Simulation summary

Crystal & Space group & System & Functional & Computed energy band gap [eV] & lab value \\
\hline
cubic calcium nitride & Ia3̄, #206 & - & DFT-HSE06 & 2.05 & band gap 1.55 eV (α, anti-bixbyite) \\
AlAs₁₋ₓNₓ (x = 0.031) & F4̄3m, #216 & randomly mixed alloy & DFT-HSE06 & 2.02 & - \\